Calculated properties

Al<sub>2</sub>Au<sub>4</sub>Cu<sub>3</sub> [C2/m] / r²SCAN / E<sub>hull</sub> 23 meV per atom / cohesive energy of the solid 3.83 eV per atom / electronic density of states at the Fermi level N(E<sub>F</sub>) 0.27 per eV per atom / unrenormalized Sommerfeld coefficient γ<sub>0</sub> 5.67 mJ/(mol K²) / calculated density 12.78 g/cm³ / SOC-corrected formation energy -0.229 eV per atom